First-principles data

formula; symmetry; method; net moment [μB/formula unit]
SrMnTeO6; P312; r2SCAN+U; 0.00